Calculated properties

Task: estimate the DD-r²SCANH result for MgCd3S4 [P3m1].
Answer: computed minimum vertical band gap 3.204 eV

Task: estimate the r2SCAN result for RuPtAl2 [P4/mmm, No. 123].
Answer: number of 4d electrons per ruthenium atom in filled states 7.7, centre of gravity of the occupied Ru 4d states with respect to the Fermi energy -2.85 eV, number of 5d electrons per platinum atom in filled states 9.0, centre of gravity of the occupied Pt 5d states with respect to the Fermi energy -4.80 eV, number of 3p electrons per aluminum atom in filled states 2.1 and centre of gravity of the occupied Al 3p states with respect to the Fermi energy -4.99 eV

Task: estimate the r²SCAN with HSE06 band edges result for a gallium dopant on a germanium site in Ge(SeO3)2 [P21/c, No. 14].
Answer: trap level Et − Ev (0/-1) 1.38 eV and trap depth Ec − Et (0/-1) 4.45 eV

Task: estimate the r2SCAN result for La3AuSnS7 [P63, No. 173].
Answer: avg. Bader charge (La) 1.95 e, avg. Bader charge (Au) -0.01 e, avg. Bader charge (Sn) 1.59 e and avg. Bader charge (S) -1.06 e

Task: estimate the r²SCAN+rVV10 with HSE06 band edges result for Pm-3m TmTl(110) on Pna21 ZnGeN2(010) (remark: this method failed a lab check: a barrier's change between two metals on one substrate; 4f levels left out).
Answer: n-type SBH 1.31 eV and p-type SBH 1.96 eV

Q: What does r²SCAN+rVV10 give for Cs3TlU2Te6 [C2/m, No. 12]?
A: The cell volume per atom is 41 Å3/atom.

Q: What does r²SCAN+SOC give for C7H5ClN2O3 [P21/c, No. 14]?
A: The magnitude of the valence-band spin splitting is 0.00 meV, the linear spin-splitting coefficient for holes is 0.00 eV Å, the conduction band spin-splitting energy is 0.00 meV and the linear spin-splitting coefficient of the conduction band is 0.00 eV Å.

Q: What does r²SCAN+rVV10 give for Cu2GeTe3 (010) on top of ScAlO3 (001) (remark: this method failed a lab check: work of separation)?
A: The work of separation is 0.49 J/m².

Task: estimate the r²SCAN+U and HSE06 result for CaNiCoF6 [P42nm, No. 102].
Answer: maximum polar-mode LO frequency ωLO 532 cm-1

Task: estimate the r2SCAN result for La3TaO7 [P-1] (remark: without LO-TO splitting).
Answer: highest optical phonon frequency at Γ 832 cm-1

Q: What does r²SCANh give for Ag15CuGa8B8O32 [I-4, No. 82]?
A: The heat of formation is -1.5 eV/atom.

Q: What does r2SCAN give for MgMnTiS4 [Imma, No. 74]?
A: The Mn 3d PDOS at EF (states/eV/Mn atom) is 0.24, the Ti 3d PDOS at EF (states/eV/Ti atom) is 0.60 and the S 3p PDOS at EF (states/eV/S atom) is 0.14.

Task: estimate the r²SCAN+rVV10 result for Os (0001) on top of LiCl (110) (rock salt structure) (remark: this method failed a lab check: a work of adhesion's change between two substrates).
Answer: work of separation 0.640 J/m², adhesion work (no more than twice the surface energy of the metal) 0.636 J/m² and contact angle 146 deg

Q: What does r2SCAN give for ZnGa4 [P-421c, No. 114]?
A: The ωp is 8.06 eV, the Fermi velocity vF (rms) is 11.1 ×10⁵ m/s, the ρ0 × λ is 9.07 ×10⁻¹⁶ Ω m², the min. plasma freq. is 5.98 eV, the maximum plasma frequency is 8.91 eV and the electrical resistivity times electron mean free path (ρ·λ) for transport along the best axis is 7.59 ×10⁻¹⁶ Ω m².

Q: What does r²SCAN+rVV10 with HSE06 band edges give for SrCO3 (101) on a tetragonal ZrO2 (001) substrate?
A: The Ev(SrCO3) - Ev(ZrO2) is 0.500 eV and the Ec(SrCO3) - Ec(ZrO2) is 1.21 eV.

Task: estimate the r2SCAN result for Zr2NbZn6 [P6/mmm, No. 191].
Answer: average QTAIM atomic volume of Zr 15.4 Å3, average QTAIM atomic volume of Nb 16.9 Å3 and average QTAIM atomic volume of Zn 16.6 Å3

Q: What does r2SCAN give for Y5Mg4Pt2 [Pbam, No. 55]?
A: The average QTAIM atomic volume of Y is 20.4 Å3, the average QTAIM atomic volume of Mg is 24.0 Å3 and the average QTAIM atomic volume of Pt is 39.3 Å3.

Q: What does MACE-MPA-0 (machine-learned potential) give for Zn2SiAs3 [Cm, No. 8]?
A: The softest optical mode frequency at q = 0 (negative if unstable) is 56.59 cm-1.

Q: What does r2SCAN give for Ti3TaC4 [Pm-3m, No. 221]?
A: The stiffness matrix element C11 is 593 GPa, the stiffness matrix element C12 is 132 GPa and the stiffness matrix element C44 is 209 GPa.

Q: What does r2SCAN give for LaIr2Ge4 [Pnma, No. 62]?
A: The lanthanum electric field gradient (Vzz) is 4.78 ×10²¹ V/m², the EFG asymmetry (La) is 0.47, the unsigned quadrupole coupling constant (QCC) of La is 23.8 MHz and the highest zero-field quadrupole resonance frequency of the La nuclei is 4.99 MHz.

Task: estimate the r²SCAN+U+rVV10 result for Tl5MnBr8 [C2, No. 5].
Answer: occupied Br 4p band center relative to the valence band maximum -1.84 eV

Task: estimate the r²SCAN+rVV10 result for Ba2VInAl2S8 [P-42m, No. 111] (remark: doubtful).
Answer: harmonic mean of the directional hole effective masses 1.423 m_0

Task: estimate the r²SCAN+rVV10 result for HgCdTe2 [Cm, No. 8].
Answer: average on-site force constant of Hg 62 N/m, average on-site force constant of Cd 76 N/m and average on-site force constant of Te 103 N/m

Q: What does r²SCAN with the coupling to phonons give for La2PSe [R-3m]?
A: The γ (r2SCAN) is 4.78 mJ/(mol K²).

Task: estimate the r²SCAN+DMFT at 600 K result for LiMn2N3 [Cmc21, No. 36].
Answer: share of a single magnetic ion species in the poorer gap edge's states by dynamical mean field theory (DMFT) 0.00 %

Task: estimate the r²SCAN+rVV10 result for PtSnO4 [C2/m, No. 12].
Answer: convex hull distance ΔE_hull 132 meV/atom, cohesive energy 4.68 eV/atom, ρ_calc 8.70 g/cm^3 and heat of formation with spin-orbit effects included -1.190 eV/atom

Task: estimate the HSE06 result for Cd3HgTe4 [R3m] (+1.5% uniaxial strain along [1-100]).
Answer: mean strain normal to the load axis -0.480 %

Task: estimate the r2SCAN result for Zr2PN [P63/mmc, No. 194].
Answer: number of 4d electrons per zirconium atom in filled states 2.8, centre of gravity of the occupied Zr 4d states with respect to the Fermi energy -3.44 eV, number of 3p electrons per phosphorus atom in filled states 3.8, centre of gravity of the occupied P 3p states with respect to the Fermi energy -3.51 eV, number of 2p electrons per nitrogen atom in filled states 4.1 and centre of gravity of the occupied N 2p states with respect to the Fermi energy -5.17 eV

Task: estimate the r²SCAN+SOC result for MnCoRuZn [F-43m, No. 216].
Answer: Co orbital magnetic moment (spin quantization axis along [1 −1 1]) 0.060 μ_B and Co orbital magnetic moment (spin quantization axis along [110]) 0.076 μ_B

Q: What does r2SCAN give for La2Ir2Al [C2/c, No. 15]?
A: The stiffness matrix element C44 is 24.6 GPa, the stiffness matrix element C55 is 28.3 GPa, the stiffness matrix element C66 is 29.1 GPa, the stiffness matrix element C15 is -7.4 GPa, the stiffness matrix element C25 is 6.3 GPa and the stiffness matrix element C35 is 0.6 GPa.

Q: What does r2SCAN give for Ca3MgO4 [P4/mmm, No. 123]?
A: The hole eff. mass (ab plane) is 1.3 m_0 and the hole mass parallel to the c-axis is 3.0 m_0.

Q: What does HSE06 give for a fluorine dopant on an oxygen site in Bi14O16(SeO4)5 [C2, No. 5] (multiplicity 4, Wyckoff letter c, fractional position 0.23, 0.22, 0.31)?
A: The trap level Et − Ev (+1/-1) is 1.93 eV and the trap depth Ec − Et (+1/-1) is 1.93 eV.